Simulation summary

With r2SCAN, we obtain for triclinic AgTaF$_{9}$ (P1, triclinic) (remark: the magnetic order is undecided) a magnetization M of 0.09 μB/atom.